DFT (r2SCAN) run on tetragonal Cu1 Ga2 Y2 (No. 127) finished: σ_abs/V for a small spherical nanoparticle in water at λ = 400–700 nm = 19 μm²/μm³, σ_abs/V for a small spherical nanoparticle in water at λ = 700–1350 nm = 5.6 μm²/μm³
MACE-MPA-0 (machine-learned potential) run on orthorhombic ordered Mg0.5Cd0.5O (No. 59) finished: bulk modulus B = 132 GPa
r²SCAN+rVV10 run on Pt(100)/Co3O4(100) interface (remark: this method failed a lab check: work of separation) finished: separation work = 2.57 J m-2
hybrid DFT (HSE06) run on cubic Cs2NaAlF6 (Fm-3m), +2% biaxial strain in the (001) plane, other dimensions held finished: computed minimum direct band gap = 8.720 eV, strain energy E_s = 3.040 meV per atom, avg. in-plane stress (+ = tension) = 1.398 GPa
DFT (r2SCAN) run on orthorhombic Ga9 W1 (No. 67) finished: average volume per atom = 20.2 A^3/atom
hybrid DFT (HSE06) run on trigonal Ba3 Cu2 Mg2 P4 (No. 164), using the Ba3Mg2Cu2As4 cell parameters finished: average nearest-neighbour interatomic distance = 2.816 Å, mean distance between the P site and its first-shell neighbors = 2.620 Å
HLE16 run on hexagonal C1 N2 O2 Y2 (No. 194) finished: direction-averaged optical dielectric constant = 3.625, n_avg (long-wavelength limit, mean over directions) = 1.904, Δn (n_e − n_o) = 0.307
r²SCAN+U run on Fe2MoO6 (P63/mmc) finished: G-modulus = 31 GPa, Young's modulus of elasticity = 84 GPa
DFT (r2SCAN) run on triclinic Ag1 F6 Mg1 (No. 2) finished: isochoric specific heat capacity (298 K) = 0.679 J/g·K
DFT (r2SCAN) run on orthorhombic Ge1 La1 N1 Ru2 (No. 63) finished: ρλ along the worst axis = 26.8 ×10⁻¹⁶ Ω m²
Boltzmann transport at a constant relaxation time (r²SCAN's bands fitted to HSE06's, with spin-orbit coupling) run on tetragonal Cu1 In1 Se4 Zn2 (No. 121), temperature: 600, bands: hse06, doping: 21 finished: (S²σ)_max for hole doping (CRTA, τ = 10 fs, T = 600 K) = 35.8 μW/(cm K²), doping-optimized p-type power factor along the most favorable axis at 600 K for a 10 fs scattering time = 36.7 μW/(cm K²), thermoelectric power factor (PF) anisotropy ratio, best/worst axis, with hole doping optimised for the best axis (T = 600 K) = 1.1
MS2 run on C15 SmRh2 finished: lattice parameter a = 7.503 Å; vs experimental value: a = 7.54 Å (MgCu2 type, Sm-rich)